Crystal, Space group, Functional, Result
ZrPd8, I4/mmm, MS-B86bl, cell volume (Z = 2) 275.1 Å³; volume per atom 15.28 Å³
Ti4Al2ON, P-3m1, r2SCAN, cell volume 103.6 Å³; number of atoms in the cell 8
Ti4Ni15Cu, P4/mmm, r2SCAN, cell volume (Z = 1) 225.0 Å³
LuAgTe2, P-3m1, r2SCAN+rVV10, cell volume (4 atoms) 110.7 Å³
MgTi3Ni4, R-3m, r2SCAN, "cell volume (hexagonal axes, Z = 3) 323.5 Å³; volume per atom 13.48 Å³"
NiSnTe2, R-3m, LDA, "cell volume (hexagonal axes, 12 atoms) 271.1 Å³"
GeSi2N4, R3m, GFN1-xTB (tight binding), cell volume (hexagonal axes) 396.8 Å³; number of formula units Z 6; volume per atom 9.448 Å³
Nb4VN5, P6_3/mmc, r2SCAN, cell volume (Z = 2) 211.0 Å³
VRu5Ga4, P4/mmm, r2SCAN, cell volume 134.5 Å³; number of formula units Z 1; volume per atom 13.45 Å³
Cu2Ge, Fm-3m, r2SCAN-L, cell volume (Z = 4) 181.2 Å³; volume per atom 15.10 Å³
Hf2InAlC, P4/mmm, LDA, cell volume (Z = 1) 80.68 Å³
beta-UO3, P2_1, AM05, cell volume 614.8 Å³; number of atoms in the cell 40; volume per atom 15.37 Å³